DFT results

Sb₃Te₂S₂ (C2/m) / r2SCAN+rVV10 / unit-cell volume (14 atoms): 411.9 Å³
ordered Hf₀.₅Zr₀.₅N (P2/m) / SevenNet-l3i5 (machine-learned potential) / unit-cell volume (4 atoms): 47.84 Å³ / volume per atom: 11.96 Å³
MgAg₇ (Fm-3m) / r2SCAN / unit-cell volume: 555.8 Å³ / number of formula units Z: 4 / volume per atom: 17.37 Å³
ScGe₂SbS₅ (P3m1) / rev-vdW-DF2 / unit-cell volume (9 atoms): 192.2 Å³
Sc₂InAlN₄ (Cmmm) / PET-OMAD-S (machine-learned potential) / unit-cell volume: 173.3 Å³ / number of formula units Z: 2
CoNiO3 (R-3) / PBEsol / unit-cell volume (hexagonal axes, 30 atoms): 257.5 Å³
CuMnAs (P4/nmm) / r2SCAN (remark: not the ground state; doubtful: it relaxed to a cell whose proportions differ from the given one's by over 8%) / unit-cell volume: 91.66 Å³ / number of formula units Z: 2
C4H4N4O2 (Pccn) / r2SCAN+rVV10 / unit-cell volume (56 atoms): 561.7 Å³
MnZrTiSe4 (Cm) / r2SCAN / unit-cell volume: 304.1 Å³ / number of atoms in the cell: 14
MgCdHg₃S₅ (R3m) / LDA / unit-cell volume (hexagonal axes): 722.1 Å³ / number of formula units Z: 3
Ba2Zn3GaSn4 (P-4m2) / PBEsol / unit-cell volume (10 atoms): 250.9 Å³
KInAu2I4 (I222) / PBEsol / unit-cell volume: 576.1 Å³ / number of formula units Z: 2